First-principles data

compound & symmetry & case & method & remark & result & lab value \\
\hline
EuIrGa2 & No. 63 & - & r2SCAN meta-GGA & - & plasma frequency 3.75 eV; Fermi velocity vF (rms) 3.83 ×10⁵ m/s; electrical resistivity times electron MFP 15.5 ×10⁻¹⁶ Ω m²; smallest principal plasma frequency 2.61 eV; ħω_p (max) 4.46 eV; ρ × λ (best axis) 11.3 ×10⁻¹⁶ Ω m² & - \\
Sc2AuSe & No. 166 & - & r2SCAN meta-GGA & - & DOS at the Fermi level 0.48 per eV per atom & - \\
CrGeS3 & No. 11 & - & r2SCAN+rVV10 & - & principal component of the electric field gradient at the chromium site 1.34 ×10²¹ V/m²; chromium electric field gradient (EFG) asymmetry parameter 0.16; magnitude of CQ(Cr) 4.86 MHz; highest Cr NQR frequency 2.44 MHz; principal component of the electric field gradient at the germanium site -2.83 ×10²¹ V/m²; germanium electric field gradient (EFG) asymmetry parameter 0.50 & - \\
YB2C2 & No. 127 & - & r2SCAN meta-GGA & - & average second-order on-site IFC of Y atoms 148 N/m; average second-order on-site IFC of B atoms 383 N/m; average second-order on-site IFC of C atoms 417 N/m & - \\
GaAl2BSb4 & No. 156 & - & PET-MAD-S 1.6 (machine-learned potential) & - & formation energy per atom 0.03 eV per atom & - \\
Sr(BF4)2 & P-3m1 & holes & r2SCAN with spin–orbit coupling & The holes are so heavy that they may hop rather than move in bands, which the calculation assumes & Seebeck coefficient (1e+18 cm⁻³ doping, 600 K) 883 μV/K; Seebeck coefficient (1e+19 cm⁻³ doping, 600 K) 685 μV/K; Seebeck coefficient (1e+20 cm⁻³ doping, 600 K) 486 μV/K; Seebeck coefficient (1e+21 cm⁻³ doping, 600 K) 289 μV/K & - \\
RhAsS & No. 198 & - & HSE06 hybrid DFT & - & computed direct band gap 2.25 eV; computed energy gap including spin-orbit interaction 1.88 eV & RhAsS (phase not stated): band gap = 1.2 eV \\
Rb4AgBr5 & I4 & - & r2SCAN+rVV10 & - & electron eff. mass (ab plane) 0.41 m_e; electron effective mass me* along the c direction 0.42 m_e & - \\
BaAg2MgV2O8 & P-3 & Al on Mg's site & DD-RSH-CAM & - & (+1/0) charge transition level above the VBM 3.40 eV; (+1/0) charge transition level below the CBM 2.40 eV & - \\
Tb/Cd2SeTe(110) metal-semiconductor junction & - & - & r2SCAN with HSE06 band edges & this method failed a lab check: a barrier's change between two contacts on one III–V crystal; this method failed a lab check: a barrier's change between two nitrides or other such compounds on Si or Ge; 4f levels left out & n-type Schottky barrier height -0.42 eV; p-type Schottky barrier height 1.51 eV & - \\
YPSe3S(011) surface & No. 2 & Se-terminated, with S beneath & r2SCAN+rVV10 & - & occupied surface-state level above the bulk VBM 0.17 eV; mean in-plane tensile surface stress -0.7 N/m & - \\
pseudobrookite magnesium dititanate & - & O self-interstitial, in the growth that favours it most & r2SCAN with HSE06 band edges & further charges may be stable & energy of defect formation with the Fermi level at the gap centre 2.03 eV & - \\
Na2CeI6 & R-3 & - & r2SCAN+rVV10 & - & E_exfol 11.0 meV Å⁻²; exfoliation energy 63 meV atom⁻¹; monolayer ionization potential 7.03 eV & - \\
La12Al5Sn & Immm & - & r2SCAN meta-GGA & - & net spin magnetic moment including spin–orbit interaction 0.86 μB per formula unit & - \\
KVP2O7 & No. 14 & - & r2SCAN+U & - & site-averaged V spin moment (incl. induced contributions) 2 Bohr magnetons & - \\
ordered BaAgSb0.5P0.5 & No. 187 & - & r2SCAN+rVV10 & may be too low, without LO-TO splitting & upper limit of the phonon spectrum 228 1/cm & - \\
LaScAl2O6 & No. 164 & - & MACE-MPA-0 (machine-learned potential) & - & volume 12.0 Å3/atom & - \\
K2PbCuCl6 & P21/c & - & r2SCAN+U+rVV10 & - & Cu spin moment magnitude (with SOC) 0.58 Bohr magnetons & - \\
beta′-Mg9Si5 & - & - & r2SCAN meta-GGA & - & rigidity modulus 42.6 GPa; Young's modulus of elasticity 104 GPa; lateral contraction ratio ν 0.22; crystal density 2.20 g/cc; K 62.2 GPa; AU 0.58 & - \\
Im-3m Li(110)/Pm-3m HfIr3(100) stack, lattice match 4 & - & - & r2SCAN+rVV10 & - & ideal work of separation 3.49 J m-2; shortest film–substrate distance 2.56 angstrom; CPD -1.90 eV & - \\
Hf3NiPt2GaAl2 & No. 38 & - & r2SCAN meta-GGA & - & incompressibility 171 GPa & - \\
ordered Hf0.5Zr0.5Nb7 & No. 65 & - & r2SCAN meta-GGA & - & DOS at the Fermi level (SOC included) 1.41 per eV per atom; cohesive energy including spin-orbit coupling 6.25 eV per atom & - \\
FeIr4 & No. 87 & - & PBEsol+DMFT at 600 K with a fixed double counting & - & relative DMFT spectral weight of the magnetic ions at the poorer gap edge (taken as 0 for no gap or a gap set by a wide band) 0.00 % & - \\
Ni6CrO8 & No. 115 & - & r2SCAN+U+rVV10 & - & maximum local moment m_max 1.67 Bohr magnetons; saturation magnetic polarisation Js 0.00 T; unsigned degree of spin polarisation at EF 0.00 %; ferromagnetic stabilization energy relative to the lowest competing magnetic order -43 meV per magnetic atom & - \\
YAgMgF6 & P42nm & Y on Mg's site, in the growth that favours it most & r2SCAN with HSE06 band edges & - & formation energy at the VBM for charge state +1 -0.27 eV; formation energy at the VBM for charge state 0 3.58 eV; formation energy at the VBM for charge state -1 6.74 eV & - \\
zinc-blende boron arsenide & - & vacancy-assisted diffusion of substitutional S on As sites, net charge 0 & r2SCAN meta-GGA & In r2SCAN the search met a form with two or more host atoms on other elements' sites, 4.0 eV under the path's top; The program warned of excitonic_instability at the lowest form or on the highest hop, so an electronic state may not be the lowest; At the highest saddle the closed shell isn't the lowest electronic state; this method missed its lab check & energy barrier for migration in three dimensions 6.45 eV & - \\
Ca2LaYS4 & No. 10 & - & r2SCAN meta-GGA & - & unscreened Drude plasma frequency ħω_p 4.18 eV; unscreened plasma energy (minimum over polarisation directions) 3.48 eV; energy of the lowest plasmon mode 2.11 eV; energy width of the transparent range above the plasmon 0.00 eV; solar absorptance at zero transmittance 54 %; visible light transmittance of a 10 nm film 84 % & - \\
AcNpN3 & No. 167 & - & r2SCAN meta-GGA & - & electron effective mass for density of states calculations 0.97 m_e; conduction band effective density of states Nc at room temperature 2.4e+19 cm⁻³; gap to the next-higher conduction band in the same spin channel 0.02 eV; hole eff. mass 1.0 m_e; density of states effective mass of holes 1.7 m_e; effective density of states for holes at room temperature 5.3e+19 cm⁻³ & - \\
PrDyO2(OH)2 & No. 6 & - & r2SCAN shifted to the HSE06 gap & - & refractive index n for 589 nm light polarised normal to (001) 1.85; nb(589 nm) 1.89; refractive index along the a axis at 589 nm 1.90 & - \\
CaHf6TiCo6PtSb7As & R3m & temperature: 300 & HSE06 hybrid DFT & - & τ_4ph⁻¹/τ_tot⁻¹ for heat-carrying phonons at room temperature (HSE06, Boltzmann equation) 2.7 %; MFP below which phonons contribute 50% of κ_lat at room temperature (HSE06, BTE) 50.8 nm & - \\
cobalt digermanide (CoGe2) & No. 64 & +0.75% biaxial strain in the (001) plane & OFR2 & - & DOS near EF (about ±0.4 eV) 0.445 states/eV per atom & - \\
LiCuMnO4 & No. 74 & - & r2SCAN+U & - & E_above_hull 0.0 meV atom⁻¹; crystal density 4.62 g/cc & - \\